When zircon GdVO4 is calculated with r2SCAN+D3 (remark: in its own antiferromagnetic order), the magnetic moment per formula unit is 0.00 μB.
We ran r²SCAN on C20H16Br4FeS8Se8 (P-1) (remark: another spin order may be lower) and found that its net magnetic moment is 4.82 μB per formula unit.
We ran r²SCAN on Sr3AlWN5 (P21) and found that its net magnetic moment is 0.00 μB per formula unit.
We ran r²SCAN on Ru4GeSi3 (R3) and found that its net magnetic moment is 0.00 μB per formula unit.
We ran r²SCAN on Eu2OsRh4B4 (Fmmm) and found that its magnetic moment per formula unit is 13.05 μB.
When CoRu (R-3m) is calculated with r²SCAN (remark: not the ground state; doubtful), the net moment per formula unit is 2.23 μB.
We ran MS-B86bl on VNi (I41/amd) and found that its net magnetic moment is 1.48 μB per formula unit.
When MnTaSe3 (P21/m) is calculated with r2SCAN+rVV10 (remark: doubtful: it relaxed to a cell whose proportions differ from the given one's by over 8%), the net moment is 0.00 μB/formula unit.
When MnSi2 (I4/mmm) is calculated with MS0 (remark: other calculations of this phase find no net moment), the magnetic moment is 0.97 μB/formula unit.
We ran GGA-PBE on WNb2VO8 (Pmmm) (remark: another spin order may be lower) and found that its total magnetic moment is 2.31 μB/formula unit.
We ran rev-vdW-DF2 on SnH4 (I41/a) and found that its magnetic moment is 0.00 μB per formula unit.
We ran GGA-PBEsol on LaMgAlS4 (Ama2) and found that its total magnetic moment is 0.00 μB/formula unit.
When KAuHfTe3 (P21/m) is calculated with r²SCAN, the total magnetic moment per formula unit is 0.00 μ_B.
When Cr2Mn5N2 (C2/m) is calculated with r²SCAN, the net moment per formula unit is 0.00 μB.
When BaNdPt4 (F-43m) is calculated with PBEsol+SOC (remark: another spin order may be lower), the magnetic moment is 3.34 μB per formula unit.
We ran r²SCAN on Rh8Zn3Si5 (R3) and found that its net magnetic moment is 0.00 μB per formula unit.
When CeYO3 (Pnma) is calculated with r²SCAN (remark: the magnetic order is undecided), the magnetic moment per formula unit is 1.0 μB.
When MgZnNiPtS4 (Pm) is calculated with r2SCAN+rVV10, the magnetic moment per formula unit is 0.00 μB.
We ran HSE06 on NaSrP (P-62m) and found that its magnetic moment per formula unit is 0.00 μB.
We ran GGA-PBEsol on NaCeZr2N4 (R-3m) (remark: the magnetic order is undecided) and found that its total magnetic moment per formula unit is 0.82 μ_B.
We ran r²SCAN on Mg3Ag (P63/mmc) and found that its magnetic moment is 0.00 μB/formula unit.
When Ca7Tl2AlO2 (Cmmm) is calculated with vdW-DF-cx, the magnetic moment is 0.00 μB/formula unit.
When NiO (P-3m1) is calculated with r2SCAN+U, the magnetic moment per formula unit is 0.00 μB.
We ran r²SCAN on Li2SiO3 (Cmc21) and found that its total spin moment per formula unit is 0.00 μB.